Calculated properties

PtAlSi [F-43m] was studied in DFT-PBEsol, where its volume of the unit cell (12 atoms) equals 194.3 Å³.

Within MACE-MPA-0 (machine-learned potential), Ba2TiTe4 [I4/mmm] is found to have a volume of the unit cell (Z = 2) of 511.9 Å³ and a volume per atom of 36.56 Å³.